Simulation summary

According to r²SCAN+rVV10, amorphous In64Sn29Ga7 oxide (remark: a learned potential made the glass) has an optical relative permittivity ε_opt of 4.40 and a static dielectric constant (electronic + ionic) of 15.6. At the r2SCAN level, AuPtTi in P4/nmm, no. 129 shows an interband ε2 at 3 eV of 25 and an interband ε2 at 5 eV of 9.9.